Simulation summary

r2SCAN meta-GGA run on IrHfGe in Pnma finished: volume of the conventional unit cell = 202.3 Å³, number of atoms in the cell = 12
PET-OMAD-S (machine-learned potential) run on Sr2Ca2Mg2P2BiSb in Cm finished: unit cell volume = 560.7 Å³, number of atoms in the cell = 20, volume per atom = 28.04 Å³
r2SCAN meta-GGA run on NiMn2PdPt2Ru2 in C2/m (remark: doubtful) finished: cell volume = 221.5 Å³, number of formula units Z = 2
r2SCAN meta-GGA run on Ga3ScO6 in Cm finished: cell volume V (Z = 2) = 222.8 Å³, volume per atom = 11.14 Å³
HSE06 hybrid DFT run on InPt3 in I4/mmm finished: unit-cell volume (8 atoms) = 129.8 Å³
r2SCAN meta-GGA run on SrBaH4 in P4/mmm finished: conventional cell volume = 113.4 Å³, number of formula units Z = 1
r2SCAN+SOC run on MoTi3C4 in I4/mmm finished: unit cell volume = 161.7 Å³, number of formula units Z = 2
r2SCAN meta-GGA run on Ga5InZn in P4/mmm finished: unit-cell volume (7 atoms) = 135.5 Å³